r2SCAN run on LaNiCu₂ [P1̄] finished: elastic constant C24 = 3.5 GPa, elastic constant C25 = 6.5 GPa, elastic constant C26 = 3.7 GPa, elastic constant C34 = -4.5 GPa, elastic constant C35 = -3.9 GPa, elastic constant C36 = 4.8 GPa
r2SCAN+rVV10 run on amorphous Si₀.₅Li₀.₂₅Sr₀.₂₅O₁.₃₇₅ (remark: a learned potential made the glass) finished: harmonic heat capacity at 100 K = 0.270 J g⁻¹ K⁻¹, harmonic heat capacity at 150 K = 0.404 J g⁻¹ K⁻¹, harmonic heat capacity at 200 K = 0.511 J g⁻¹ K⁻¹, harmonic heat capacity at 250 K = 0.596 J g⁻¹ K⁻¹, harmonic heat capacity at 300 K = 0.664 J g⁻¹ K⁻¹, harmonic heat capacity at 400 K = 0.762 J g⁻¹ K⁻¹
DD-RSH-CAM run on Al2CS [I-42d], Mg on Al's site finished: acceptor ionization energy (0/-1) = 1.22 eV, (0/-1) charge transition level below the CBM = 1.69 eV
HSE06 with spin–orbit coupling run on CuPtAsS2 [Cmc21] finished: σc/τ (undoped, 300 K) = 0.00034 ×10¹⁸ per Ω m s, σc/τ (undoped, 600 K) = 0.056 ×10¹⁸ per Ω m s, σc/τ (undoped, 900 K) = 0.39 ×10¹⁸ per Ω m s
r2SCAN run on TiO(SO4) [C2/c], (111) surface (remark: perhaps lowered by a distortion) finished: surface energy γ = 0.65 J m-2
r2SCAN run on LaPt4Zn6 [P-6m2] finished: elastic constant C11 = 173 GPa, elastic constant C12 = 117 GPa, elastic constant C13 = 110 GPa, elastic constant C33 = 186 GPa, elastic constant C44 = 33.7 GPa
Meep, on r2SCAN with the gap of HSE06 run on Li₅Cu₂Ni₃O₁₀ [P1̄], gap: HSE06, wavelength: 248, period: 100, width: 30, height: 150 finished: wire-grid PER at 248 nm = 32.4 dB, 248 nm transmittance as a wire-grid polarizer = 44 %
r2SCAN+rVV10 run on Ba₃GaS₄Br [Pnma] finished: square root of the a-axis mean-square displacement of Ba at 298 K = 0.115 Å, u_rms(Ba) along b at 298 K = 0.102 Å, rms vibrational amplitude of barium in the c direction at 298 K = 0.118 Å, square root of the a-axis mean-square displacement of Ga at 298 K = 0.100 Å, u_rms(Ga) along b at 298 K = 0.089 Å, rms vibrational amplitude of gallium in the c direction at 298 K = 0.094 Å
r2SCAN+rVV10 run on AuGaTe₂ [I4̄2d] finished: shear elastic modulus = 20.9 GPa, tensile modulus = 55.9 GPa, transverse contraction ratio = 0.34, volumetric mass density = 7.32 g/cm3, bulk modulus = 56.8 GPa, universal anisotropy = 0.86
r2SCAN run on melilite-type La₂Be₂GeO₇ finished: effective longitudinal optical phonon frequency = 66 meV
PBEsol run on CsTl₂BiF₆ [R3] (remark: doubtful) finished: hole effective mass mh* harmonically averaged over directions = 2.629 m_e
r2SCAN+rVV10 run on Cs₃La₂PuTe₆ [C2/m] finished: electron effective mass for density of states calculations = 12 m_e, CB effective density of states at 300 K = 1.1e+21 cm⁻³, energy separation to the next conduction band of the same spin = 0.00 eV, energy separation to the opposite-spin conduction band minimum = 0.67 eV, mh* = 6.2 m_e, valence band DOS mass = 2.4 m_e
r2SCAN with HSE06 band edges run on BaAl(BO₃)F₂ [P6̄2c], Si_Al, in the growth environment that most promotes this defect (remark: further charges may be stable) finished: energy of defect formation with the Fermi level at the gap centre = 0.26 eV
r2SCAN run on Hf₄C₂BiAs [P6̄m2] finished: ⟨V_Bader⟩(Hf) = 13.3 Å³, ⟨V_Bader⟩(C) = 14.9 Å³, ⟨V_Bader⟩(Bi) = 29.7 Å³, ⟨V_Bader⟩(As) = 22.9 Å³
r2SCAN run on ScCoRuP2 [I-4m2] finished: N_3d(EF) of Sc in states/(eV·Sc atom) = 0.53, N_3d(EF) of Co in states/(eV·Co atom) = 0.55, N_4d(EF) of Ru in states/(eV·Ru atom) = 0.47, N_3p(EF) of P in states/(eV·P atom) = 0.14
r2SCAN run on Ru₃IrO₈ [Immm] finished: electronic density of states N(EF) with SO coupling = 0.40 per eV per atom, spin-orbit-corrected cohesive energy E_coh = 5.10 eV per atom